## SiC [Pnnm]
DFT-r2SCAN results
longest center-to-vertex distance in the C coordination polyhedron: 1.610 Å